Computed values

| Formula | Symmetry | Theory | Volume-normalized absorption cross section of a small nanosphere in water (400–700 nm) [μm²/μm³] | Volume-normalized absorption cross section of a small nanosphere in water (700–1350 nm) [μm²/μm³] |
|---|---|---|---|---|
| Bi$_2$RhSr | P4/nmm | r2SCAN+rVV10 | 26 | 5.6 |
| Sn$_3$InMg$_2$ | Cmmm | r²SCAN | 7.1 | 1.9 |
| Li3Ni3Sn2 | R3m | r²SCAN | 28 | 6.0 |
| CoTaZr | Fddd | r²SCAN | 13 | 3.4 |
| MoNbGe | Pnma | r²SCAN | 12 | 5.0 |
| Rh$_2$Ni$_3$Y | Cmmm | r²SCAN | 14 | 3.5 |
| Sn$_3$Rh$_4$Sb | Pm | r²SCAN | 16 | 4.3 |
| Cd$_4$NaAs$_3$ | R-3m | r²SCAN | 8.4 | 2.0 |
| In$_3$Rh$_4$Nb | I4/mmm | r²SCAN | 9.5 | 3.6 |
| Sc8Ge3PSe4 | R-3m | r²SCAN | 16 | 5.1 |
| body-centered cubic palladium | - | r²SCAN | 18 | 2.6 |
| Pt$_2$RhV | P4/mmm | r²SCAN | 7.8 | 3.1 |